Compound & Symmetry & Method & Result \\
\hline
L21 ScPd$_{2}$In & - & DFT (r2SCAN) & mean Sc on-site force constant 105 N/m; mean Pd on-site force constant 63 N/m; mean In on-site force constant 119 N/m \\
TiTaC2 & P4/mmm & DFT (r2SCAN) & mean Ti on-site force constant 226 N/m; mean Ta on-site force constant 285 N/m; mean C on-site force constant 260 N/m \\
V$_{2}$F$_{7}$ & C2/c, #15 & r2SCAN+U & mean V on-site force constant 458 N/m; mean F on-site force constant 146 N/m \\
Ba2ErCu3O6 & P4/mmm & DFT (r2SCAN) & mean Ba on-site force constant 94 N/m; mean Er on-site force constant 168 N/m; mean Cu on-site force constant 227 N/m; mean O on-site force constant 151 N/m \\
manganese(II) selenite & P2$_{1}$/c, #14 & r2SCAN+U & mean Mn on-site force constant 132 N/m; mean Se on-site force constant 554 N/m; mean O on-site force constant 223 N/m \\
gadolinium fluoride sulfate & Pnma, #62 & DFT (r2SCAN) & mean Gd on-site force constant 231 N/m; mean S on-site force constant 1260 N/m; mean O on-site force constant 372 N/m; mean F on-site force constant 92 N/m \\
Ca$_{2}$ZrO$_{4}$ & Pbam, #55 & DFT (r2SCAN) & mean Ca on-site force constant 150 N/m; mean Zr on-site force constant 341 N/m; mean O on-site force constant 167 N/m \\
Rb3Ag3P2 & R-3m & r2SCAN+rVV10 & mean Rb on-site force constant 30 N/m; mean Ag on-site force constant 84 N/m; mean P on-site force constant 112 N/m \\
Mn5Si3-type Y$_{5}$Si$_{3}$ & - & DFT (r2SCAN) & mean Y on-site force constant 100 N/m; mean Si on-site force constant 95 N/m \\
B2 MgRh & - & DFT (r2SCAN) & mean Mg on-site force constant 117 N/m; mean Rh on-site force constant 120 N/m \\
LaCu3S3 & R-3 & DFT (r2SCAN) & mean La on-site force constant 130 N/m; mean Cu on-site force constant 47 N/m; mean S on-site force constant 123 N/m \\
Sr$_{6}$MnIn(BO$_{3}$)$_{6}$ & P-1, #2 & r2SCAN+U & mean Sr on-site force constant 118 N/m; mean Mn on-site force constant 329 N/m; mean In on-site force constant 259 N/m; mean B on-site force constant 612 N/m; mean O on-site force constant 300 N/m \\
Cs$_{2}$PbO$_{3}$ & Cmcm, #63 & DFT (r2SCAN) & mean Cs on-site force constant 39 N/m; mean Pb on-site force constant 332 N/m; mean O on-site force constant 119 N/m \\
ScRhSi2 & Pnma & DFT (r2SCAN) & mean Sc on-site force constant 142 N/m; mean Rh on-site force constant 200 N/m; mean Si on-site force constant 165 N/m \\
CuCrTeO$_{6}$ & P4$_{2}$nm, #102 & DFT (r2SCAN) & mean Cu on-site force constant 237 N/m; mean Cr on-site force constant 332 N/m; mean Te on-site force constant 586 N/m; mean O on-site force constant 221 N/m \\
CaW2O6 & C2/m & r2SCAN+U & mean Ca on-site force constant 97 N/m; mean W on-site force constant 559 N/m; mean O on-site force constant 235 N/m \\
NaAlH4 & I41/a & DFT (r2SCAN) & mean Na on-site force constant 29 N/m; mean Al on-site force constant 263 N/m; mean H on-site force constant 79 N/m \\
FeCH3PO3·H2O & P21 & r2SCAN+rVV10 & mean Fe on-site force constant 169 N/m; mean H on-site force constant 243 N/m; mean C on-site force constant 777 N/m; mean P on-site force constant 936 N/m; mean O on-site force constant 389 N/m \\
AgSnF$_{6}$ & P-1, #2 & DFT (r2SCAN) & mean Ag on-site force constant 204 N/m; mean Sn on-site force constant 535 N/m; mean F on-site force constant 127 N/m \\
K$_{3}$Tb(PO$_{4}$)$_{2}$ & P2$_{1}$/m, #11 & DFT (r2SCAN) & mean K on-site force constant 52 N/m; mean Tb on-site force constant 219 N/m; mean P on-site force constant 1014 N/m; mean O on-site force constant 317 N/m \\
perovskite gadolinium orthogallate & - & DFT (r2SCAN) & mean Gd on-site force constant 222 N/m; mean Ga on-site force constant 270 N/m; mean O on-site force constant 188 N/m \\
MnWO4 & P2/c & r2SCAN+U & mean Mn on-site force constant 132 N/m; mean W on-site force constant 741 N/m; mean O on-site force constant 250 N/m \\
magnesium selenate & Cmcm, #63 & DFT (r2SCAN) & mean Mg on-site force constant 145 N/m; mean Se on-site force constant 985 N/m; mean O on-site force constant 287 N/m \\
AgCuVO4 & I-4 & DFT (r2SCAN) & mean Ag on-site force constant 57 N/m; mean Cu on-site force constant 180 N/m; mean V on-site force constant 682 N/m; mean O on-site force constant 218 N/m \\
Mg$_{30}$CdZnO$_{32}$ & P4/mmm, #123 & DFT (r2SCAN) & mean Mg on-site force constant 187 N/m; mean Cd on-site force constant 244 N/m; mean Zn on-site force constant 153 N/m; mean O on-site force constant 195 N/m \\
Cu6TaVS8 & P-4m2 & DFT (r2SCAN) & mean Cu on-site force constant 85 N/m; mean Ta on-site force constant 451 N/m; mean V on-site force constant 375 N/m; mean S on-site force constant 167 N/m \\
Sr$_{6}$CoRu$_{2}$O$_{12}$ & C2/m, #12 & r2SCAN+U & mean Sr on-site force constant 108 N/m; mean Co on-site force constant 209 N/m; mean Ru on-site force constant 591 N/m; mean O on-site force constant 167 N/m \\
LiEuH3 & Pm-3m & DFT (r2SCAN) & mean Li on-site force constant 78 N/m; mean Eu on-site force constant 76 N/m; mean H on-site force constant 45 N/m \\
BaGa$_{2}$Se$_{4}$ & Cccm, #66 & r2SCAN+rVV10 & mean Ba on-site force constant 62 N/m; mean Ga on-site force constant 160 N/m; mean Se on-site force constant 115 N/m \\
InSnVF$_{6}$ & P1, #1 & r2SCAN+U+rVV10 & mean In on-site force constant 40 N/m; mean Sn on-site force constant 131 N/m; mean V on-site force constant 388 N/m; mean F on-site force constant 99 N/m \\
barium nickel tetrafluoride & Cmc2$_{1}$, #36 & r2SCAN+U & mean Ba on-site force constant 107 N/m; mean Ni on-site force constant 236 N/m; mean F on-site force constant 94 N/m \\
CoIn2GeO6 & R3 & r2SCAN+U & mean Co on-site force constant 168 N/m; mean In on-site force constant 272 N/m; mean Ge on-site force constant 383 N/m; mean O on-site force constant 214 N/m \\